Calculated properties

Calculations on the 237Np Mössbauer spectrum of NpRhSrO₆ (P3̄1c) with r2SCAN yield a Np IS vs. NpAl₂ of -76 mm/s.
With r2SCAN+rVV10, we obtain for the 237Np Mössbauer spectrum of Rb2YNpTe4 (P2/m) a Np IS vs. NpAl₂ of 25 mm/s.